Simulation summary

compound; space group; method; result
Sr3V4O12; Im-3m; r2SCAN; bulk modulus 206 GPa
Sr3Al2P4; Pnnm; r²SCAN+rVV10; distance to the next valence band 0.00 eV